Calculated properties

According to r²SCAN, Ce2ScB6C3 [P6/mmm] has a volume of 11 Å³ per atom. According to rev-vdW-DF2, TiPt2SSe5 [P3m1] ((0001) biaxial strain, ε = +1%) has a volume of 21 Å³ per atom. According to r²SCAN+rVV10, Ba3Pr4P5 [P-3m1] has a volume of 34 Å³ per atom. At the r²SCAN+rVV10 level, ZnB4Sb3 [P1] shows a volume of 18 Å³ per atom. According to r²SCAN, In5ON4 [P-3m1] has a volume of 16 Å³ per atom. At the r²SCAN+rVV10 level, Dy2SiAt2 [R-3m] shows a volume of 33 Å³ per atom. At the r²SCAN level, LaAu [Pnma] shows a volume of 28 Å³ per atom. According to r²SCAN, Nb2W3Mo3 [Immm] has a volume of 16 Å³ per atom.